Computed values

At the r2SCAN+U level, monoclinic Ge1 O4 W1 (C2/c, #15) shows an E(VB) − E(VB−1) of 0.75 eV.